Computed values

compound, symmetry, method, result
NbVO3(OH), No. 4, r2SCAN+rVV10, unit cell volume (14 atoms) 137.6 Å³; volume per atom 9.830 Å³
Bi4TeS5, No. 31, r2SCAN+rVV10, unit cell volume 534.0 Å³; number of formula units Z 2; volume per atom 26.70 Å³
Ag6NbVO8, No. 5, PET-OMat-S (machine-learned potential), unit cell volume 506.8 Å³; number of formula units Z 2; volume per atom 15.84 Å³
Fe3Ge, Pm-3m, PET-OMat-S (machine-learned potential), unit cell volume 47.97 Å³; number of atoms in the cell 4; volume per atom 11.99 Å³
Pb3Zr2TiO9, No. 38, DFT (PBE), unit cell volume 429.2 Å³; number of formula units Z 2
BaCaNi, No. 12, r2SCAN+rVV10, unit cell volume 415.6 Å³; number of formula units Z 4; volume per atom 34.63 Å³
BaAuInGe2, No. 107, MACE-MPA-0 (machine-learned potential), unit cell volume 254.8 Å³; number of atoms in the cell 10
W3Si5Ge, No. 5, SG4, unit cell volume 244.0 Å³; number of formula units Z 2; volume per atom 13.56 Å³
CaLuS2, No. 123, DFT-LDA, unit cell volume 77.96 Å³; number of formula units Z 1
Li3Zr3PdPt2Ga3, Imm2, BLYP, unit cell volume 400.6 Å³; number of formula units Z 2
Cu8HgCd15In7BS32, No. 1, hybrid DFT (HSE06), unit cell volume 1480 Å³; number of formula units Z 1
NaBBr4, No. 63, PBE+D3(BJ), unit cell volume (24 atoms) 680.0 Å³
TaCoNi2, No. 69, DFT (PBEsol), unit cell volume (16 atoms) 188.8 Å³; volume per atom 11.80 Å³
Pt2CuAl6, No. 164, DFT (PBEsol), unit cell volume (Z = 1) 149.4 Å³
VNi6Ge6, No. 191, DFT (PBEsol), unit cell volume 164.9 Å³; number of formula units Z 1
hcp Sc, P63/mmc, DFT (PBE), unit cell volume (2 atoms) 49.30 Å³
CaTiSeO6, No. 149, DFT (r2SCAN), unit cell volume (Z = 1) 108.6 Å³
WNiRu, No. 38, DFT (r2SCAN), unit cell volume 476.6 Å³; number of atoms in the cell 36; volume per atom 13.24 Å³
S, C2/m, DFT-LDA, unit cell volume (6 atoms) 98.31 Å³; volume per atom 16.38 Å³
TiZr2S6, No. 12, r2SCAN+D3(BJ), unit cell volume 388.1 Å³; number of atoms in the cell 18
MgV2F12, P-3, r2SCAN+U+rVV10, unit cell volume (15 atoms) 179.4 Å³
Rb3Tl3AgCl8, No. 12, r2SCAN+rVV10, unit cell volume (Z = 2) 1032 Å³; volume per atom 34.40 Å³
Sc3HfCo4, Pmmm, DFT (r2SCAN), unit cell volume (Z = 1) 124.3 Å³
IrPTe, P213, PET-OMat-S (machine-learned potential), unit cell volume 225.3 Å³; number of formula units Z 4